Computed values

Measurements on TaB2 (P6/mmm) find a thermal conductivity of 10.9 W/(m K) (AlB2 type). When AlB2-type tantalum diboride [P6/mmm, No. 191] (T/K = 300) is calculated with r²SCAN (remark: metallic, and in good metals electrons carry most of the heat; the lattice part leaves out scattering by electrons, so may be too high), the electronic thermal conductivity κ<sub>e</sub> at room temperature estimated using the Wiedemann-Franz law is 62 W m⁻¹ K⁻¹, the phonon thermal conductivity is 51 W m⁻¹ K⁻¹, the lattice contribution to thermal conductivity in the isotopically pure limit is 56 W m⁻¹ K⁻¹, the lattice thermal conductivity at a grain size of 100 nm is 26 W m⁻¹ K⁻¹, the lattice component of thermal diffusivity is 17 mm²/s, the constant-volume heat capacity is 3.00 MJ/(m³ K) and the heat-capacity-weighted anharmonic phonon linewidth as a percentage of frequency is 0.47. When andrémeyerite (BaFe<sub>2</sub>Si<sub>2</sub>O<sub>7</sub>) is calculated with r2SCAN+U, the Ba 5p PDOS per atom integrated over occupied states is 5.9, the barium 5p band centre (filled states only, valence band top at zero) is -12.22 eV, the Fe 3d PDOS per atom integrated over occupied states is 6.2, the iron 3d band centre (filled states only, valence band top at zero) is -3.54 eV, the Si 3p PDOS per atom integrated over occupied states is 0.9 and the silicon 3p band centre (filled states only, valence band top at zero) is -5.93 eV. We ran r²SCAN on the zirconium palladium germanide Zr<sub>2</sub>PdGe<sub>2</sub> [C2/m, No. 12] and found that its Ge 4p PDOS per atom integrated over occupied states is 3.0 and its normalized first moment of the occupied Ge 4p projected density of states about E<sub>F</sub> is -3.57 eV. We ran r²SCAN on the calcium aluminum silicide Ca<sub>3</sub>Al<sub>2</sub>Si<sub>3</sub> [Cmcm, No. 63] and found that its closest Si–Si contact distance is 2.33 Å, its distance between the nearest aluminum and silicon atoms is 2.48 Å and its distance between the nearest calcium and silicon atoms is 3.06 Å. We ran r²SCAN on rhombohedral ScInF6 [R-3] (temp. 300 K) and found that its intragrain lattice thermal conductivity along a for a grain size of 100 nm is 2.5 W m⁻¹ K⁻¹, its κ<sub>L</sub> along b in a single 100 nm grain is 2.5 W m⁻¹ K⁻¹ and its phonon thermal conductivity in the c direction inside one 100 nm grain is 3.3 W m⁻¹ K⁻¹. We ran r2SCAN+U on the calcium niobium molybdenum oxide Ca<sub>2</sub>NbMoO<sub>6</sub> [P2<sub>1</sub>/c, No. 14] (T/K = 300) and found that its phonon thermal conductivity is 6.0 W m⁻¹ K⁻¹, its lattice contribution to thermal conductivity in the isotopically pure limit is 6.0 W m⁻¹ K⁻¹, its lattice thermal conductivity at a grain size of 100 nm is 4.3 W m⁻¹ K⁻¹, its lattice component of thermal diffusivity is 2.2 mm²/s, its constant-volume heat capacity is 2.67 MJ/(m³ K) and its heat-capacity-weighted anharmonic phonon linewidth as a percentage of frequency is 2.0. We ran r²SCAN on Ba2TbSbO6 [Fm-3m] (remark: 4f levels left out) and found that its ΔE<sub>hull</sub> is 0.0 meV/atom, its density is 7.15 g cm⁻³ and its DFT+SOC formation energy is -2.942 eV/atom. We ran HSE on MnV(PO<sub>4</sub>)<sub>2</sub> [P1, No. 1] and found that its maximum absolute local magnetic moment on Mn (atomic-sphere integration) is 4.34 Bohr magnetons and its maximum absolute local magnetic moment on V (atomic-sphere integration) is 1.51 Bohr magnetons. When the Co-Pt-Pd-Cu compound CoPtPdCu [F-43m, No. 216] is calculated with PBEsol+DMFT, the calculated electronic band gap is 0.00 eV. When the Hf-Ni-Al compound HfNi<sub>4</sub>Al<sub>3</sub> [P4/mmm, No. 123] is calculated with r²SCAN, the perceptual lightness L* is 72, the CIELAB a* is 0.00, the colour coordinate b* is -2 and the C*<sub>ab</sub> is 2. We ran r2SCAN+U on the iron titanium oxide FeTiO<sub>4</sub> [I-4m2, No. 119] and found that its Fe 3d PDOS per atom integrated over occupied states is 5.6, its normalized first moment of the occupied Fe 3d projected density of states about E<sub>F</sub> is -6.20 eV, its Ti 3d PDOS per atom integrated over occupied states is 1.9, its normalized first moment of the occupied Ti 3d projected density of states about E<sub>F</sub> is -3.88 eV, its O 2p PDOS per atom integrated over occupied states is 4.9 and its normalized first moment of the occupied O 2p projected density of states about E<sub>F</sub> is -3.12 eV. When the lithium gadolinium copper arsenide LiGdCu<sub>2</sub>As<sub>2</sub> [P-3m1, No. 164] is calculated with r²SCAN, the distance between the nearest copper and arsenic atoms is 2.43 Å, the distance between the nearest lithium and copper atoms is 2.62 Å and the distance between the nearest gadolinium and arsenic atoms is 2.97 Å.